DFT results

According to hybrid DFT (HSE06), Ca on Al's site next to Zn on Al's site in alpha-Al2O3 in R-3c (remark: the host may rearrange around Ca_Al–Zn_Al(+2)) has a net magnetic moment of the defect with charge +2 of 2 μ_B. According to DFT (r2SCAN), BaHf(BO3)2 in R-3 has a basal-plane hole effective mass of 2.5 m₀ and a hole mass parallel to the c-axis of 12 m₀. At the hybrid DFT (HSE06) level, rhombohedral rubidium sodium scandium fluoride (Rb2NaSc3F12) in R-3m, no. 166 shows a calculated minimum direct band gap of 8.41 eV and a calculated E_gap with SO coupling of 8.33 eV. At the rev-vdW-DF2 level, α-Fe2O3 (remark: in its own antiferromagnetic order) shows a magnetization M of 0.00 μB/atom. Measurements on it find a saturation moment per atom of 0.002 μB (α (hematite), in a saturating field, along perpendicular to [111], weak ferromagnetic moment of canted antiferromagnet). At the r2SCAN+U level, trigonal potassium scandium plutonium chloride (KScPuCl6) in P-31c, no. 163 shows a shortest Sc–Cl distance of 2.52 Å, a shortest Pu–Cl distance of 2.84 Å and a shortest K–Cl distance of 3.14 Å. According to DFT (r2SCAN), cubic nickel nitride (Ni8N) in Fm-3m, no. 225 has a L* of 82, a b* value of 2 and a CIELAB chroma of 2. According to hybrid DFT (HSE06), interstitial O in amorphous Ga2O3 (remark: this method missed its lab check; a learned potential made the glass) has a site-to-site standard deviation of the vertical transition level (+1 → 0) relative to the valence band maximum of 0.61 eV and a site-to-site standard deviation of the vertical transition level (-2 → -1) relative to the valence band maximum of 0.11 eV. At the DFT (r2SCAN) level, ScVFe4 in F-43m shows a Sc-site Vzz of 0.00 ×10²¹ V/m², a V-site Vzz of 0.00 ×10²¹ V/m², a Fe-site Vzz of -7.96 ×10²¹ V/m² and an asymmetry parameter η of the Fe EFG tensor of 0.00.